| compound | symmetry | case | method | work function [eV] |
|---|---|---|---|---|
| SrMg9Al2 | I41/amd | (101) surface, ending in 2 Mg over 2 Mg and 3 Mg | r2SCAN | 3.75 |